First-principles data

compound & symmetry & functional & result \\
\hline
FeO(OH) & P31m & r2SCAN+U & unit cell volume 100.4 Å³; number of atoms in the cell 12 \\
InGa5P6 & P3m1 & r²SCAN & cell volume V 253.6 Å³; number of atoms in the cell 12 \\
LaSI & P21/c & r²SCAN & volume of the unit cell (Z = 4) 390.2 Å³ \\
CoAlF5 & Immm & HSE & unit cell volume (14 atoms) 163.5 Å³ \\